Q: What does HSE06 give for KAgH2F4 (I422)?
A: The calculated band gap Eg is 4.95 eV.

Task: estimate the r2SCAN result for La2Ir3ZnP4 (P-4m2).
Answer: average Bader volume of La 19.6 Å3, average Bader volume of Ir 19.4 Å3, average Bader volume of Zn 12.4 Å3 and average Bader volume of P 15.9 Å3

Q: What does r2SCAN give for olivine-type Mg2GeSe4 (evaluated at temperature T = 600 K)?
A: The lattice thermal conductivity κL is 1.4 W m⁻¹ K⁻¹, the phonon thermal conductivity of the isotopically pure crystal is 1.5 W m⁻¹ K⁻¹, the κL at 100 nm grain size is 1.2 W m⁻¹ K⁻¹, the lattice thermal diffusivity (D_lat) is 0.85 mm²/s, the volumetric specific heat at constant volume is 1.70 MJ/(m³ K) and the heat-capacity-weighted anharmonic linewidth-to-frequency ratio in percent is 5.8.

Task: estimate the r2SCAN result for Ba4IrO7 (C2).
Answer: maximum local magnetic moment 1.14 Bohr magnetons, saturation magnetisation μ_0M_s 0.00 T and energetic preference for ferromagnetism over the lowest-lying alternative ordering -10 meV per magnetic atom

Task: estimate the rVV10 result for PtTe (R-3m) (+1.6% biaxial strain in the (0001) plane).
Answer: DOS near EF (about ±0.2 eV) 0.524 states/eV per atom, average Fermi velocity 7.242 10⁵ m/s, strain energy Es 5.380 meV per atom and direction-averaged in-plane stress σip (positive for tension) 2.167 GPa

Task: estimate the r2SCAN result for RbNp(PO4)2 (P-3).
Answer: me* in the ab plane 17 m_e

Q: What does r2SCAN give for NiPd3 (P63/mmc)?
A: The Drude plasma frequency is 4.51 eV, the Fermi velocity vF (rms) is 3.63 ×10⁵ m/s, the product of electrical resistivity ρ and carrier mean free path λ is 11.4 ×10⁻¹⁶ Ω m², the smallest intraband plasma frequency is 3.43 eV, the max. plasma freq. is 4.96 eV and the ρλ product along the best axis is 10.2 ×10⁻¹⁶ Ω m².

Q: What does PBEsol give for Y3CoC4 (C2/m)?
A: The ΘD (elastic) is 349.7 K.

Q: What does r2SCAN give for CdCN2 (R-3m)?
A: The n(Cd 4d) per atom summed over filled states is 9.9, the centroid of the occupied Cd 4d PDOS (E_VBM = 0) is -7.50 eV, the n(C 2p) per atom summed over filled states is 1.9, the centroid of the occupied C 2p PDOS (E_VBM = 0) is -5.11 eV, the n(N 2p) per atom summed over filled states is 4.1 and the centroid of the occupied N 2p PDOS (E_VBM = 0) is -3.88 eV.

Task: estimate the r2SCAN+rVV10 result for Ba2Ca4Bi3F2 (I4/mmm).
Answer: Drude plasma frequency 1.09 eV, Fermi velocity vF (rms) 2.07 ×10⁵ m/s, product of electrical resistivity ρ and carrier mean free path λ 93.4 ×10⁻¹⁶ Ω m², smallest intraband plasma frequency 0.42 eV, max. plasma freq. 1.30 eV and ρλ product along the best axis 66.0 ×10⁻¹⁶ Ω m²

Q: What does HSE12s give for V2CuCS2 (P3m1)?
A: The calculated band gap Eg is 0.00 eV.

Q: What does r2SCAN give for NaCu4Sb2 (R-3m)?
A: The calculated band gap including spin-orbit coupling is 0.00 eV.